Calculated properties

YNbSi [P4/nmm, tetragonal]; GGA-PBEsol; volume of the unit cell (6 atoms): 121.0 Å³